Computed values

trigonal WMo$_2$Se$_4$S$_2$ (No. 156), holes in the valence band / r2SCAN with spin–orbit coupling (remark: The undoped crystal's own electrons and holes change the coefficient by 10 μV/K or more up to 10¹⁹ per cm³ at 900 K, and the second set's often at heavier doping and lower temperature too. Those values hang on the gap, and on giving electrons and holes the same relaxation time. r2SCAN usually makes a gap too narrow. HSE06 gives these bands a gap of 1.13 eV) / Seebeck coefficient at 600 K and a carrier concentration of 1e+18 cm⁻³ 594 uV/K / Seebeck coefficient at 600 K and a carrier concentration of 1e+19 cm⁻³ 401 uV/K / Seebeck coefficient at 600 K and a carrier concentration of 1e+20 cm⁻³ 222 uV/K / Seebeck coefficient at 600 K and a carrier concentration of 1e+21 cm⁻³ 91 uV/K
hexagonal Ba$_3$CoSb$_2$O$_9$ (No. 194), at 600 K / r2SCAN+U / frequency at 50% cumulative lattice thermal conductivity for 100 nm grains 81 cm^-1 / frequency at 90% cumulative lattice thermal conductivity for 100 nm grains 421 cm^-1
tetragonal Sn$_4$Sb (No. 88), (1 1 0) surface plane / DFT (r2SCAN) / surface formation energy 0.26 J m⁻²
orthorhombic Sc$_5$Si$_2$Bi$_2$ (No. 64) / DFT (r2SCAN) / density of states at the Fermi energy including spin-orbit interaction 0.57 per eV per atom